DFT results

Q: What does PBEsol give for matlockite-type BaFI (space group P4/nmm)?
A: The cell volume V (6 atoms) is 166.4 Å³.

Task: estimate the r2SCAN result for TiTa2Nb2 (space group C2/m, #12).
Answer: cell volume V (10 atoms) 178.4 Å³

Q: What does MS0 give for SnS (space group Pnma, #62)?
A: The cell volume V is 200.3 Å³ and the number of formula units Z is 4.

Task: estimate the PBE result for murashkoite (FeP).
Answer: cell volume V (8 atoms) 90.72 Å³ and volume per atom 11.34 Å³

Task: estimate the EAM (force field) result for NiFe (space group P4/nmm, #129) (remark: doubtful: it relaxed to a cell whose proportions differ from the given one's by over 8%).
Answer: cell volume V 42.87 Å³ and number of atoms in the cell 4

Q: What does PBE give for Ga4Ge3 (space group C2/m, #12)?
A: The cell volume V (Z = 2) is 282.2 Å³ and the volume per atom is 20.16 Å³.

Task: estimate the r2SCAN+U result for VCl3 (space group P-1, #2).
Answer: cell volume V 197.4 Å³ and number of formula units Z 2

Q: What does SCAN+rVV10 give for MnAl (space group Pm-3m, #221)?
A: The cell volume V (Z = 1) is 27.46 Å³.

Q: What does HSE06 give for Cs2Hg2ZnSnSb4 (space group P3m1, #156)?
A: The cell volume V is 373.3 Å³, the number of atoms in the cell is 10 and the volume per atom is 37.33 Å³.

Q: What does r2SCAN give for Ba4AgIn2 (space group I4/mmm)?
A: The cell volume V is 592.6 Å³, the number of formula units Z is 2 and the volume per atom is 42.33 Å³.

Q: What does r2SCAN+rVV10 give for Os2Te3Se (space group P21)?
A: The cell volume V (12 atoms) is 251.9 Å³.

Q: What does r2SCAN give for Co4PtNi (space group P6/mmm, #191)?
A: The cell volume V is 70.61 Å³ and the number of formula units Z is 1.

Q: What does PBEsol give for ScCoC2 (space group P4/nmm, #129)?
A: The cell volume V (Z = 2) is 78.60 Å³.

Q: What does MS2 give for LuN (space group F-43m)?
A: The cell volume V (8 atoms) is 130.9 Å³.

Task: estimate the r2SCAN result for Li2RbPSe4 (space group I-42m, #121).
Answer: cell volume V (16 atoms) 416.7 Å³

Task: estimate the r2SCAN result for Ba3Sc2HfO9 (space group P-3m1, #164).
Answer: cell volume V 219.3 Å³, number of formula units Z 1 and volume per atom 14.62 Å³

Q: What does LDA give for ordered CdHf0.5Zr0.5O3 (space group R3, #146)?
A: The cell volume V (hexagonal axes) is 372.6 Å³ and the number of atoms in the cell is 30.

Task: estimate the r2SCAN result for Ba2ZnGa2Si (space group P-6m2, #187).
Answer: cell volume V 166.7 Å³, number of formula units Z 1 and volume per atom 27.78 Å³

Q: What does r2SCAN give for Ba3YInSb4 (space group Pnma)?
A: The cell volume V (Z = 4) is 1379 Å³.

Q: What does PBEsol give for SrNiRuGe2 (space group I-4m2)?
A: The cell volume V (10 atoms) is 179.5 Å³ and the volume per atom is 17.95 Å³.

Task: estimate the PBE result for ScInN2 (space group R-3m).
Answer: cell volume V (hexagonal axes) 148.0 Å³ and number of atoms in the cell 12

Task: estimate the HSE03 result for WRu3 (space group Pm-3m, #221).
Answer: cell volume V 55.51 Å³ and number of atoms in the cell 4

Task: estimate the r2SCAN+rVV10 result for Sn2GeF8 (space group C2/m, #12).
Answer: cell volume V 343.4 Å³, number of formula units Z 2 and volume per atom 15.61 Å³

Q: What does r2SCAN give for tetragonal GeP?
A: The cell volume V (4 atoms) is 71.53 Å³.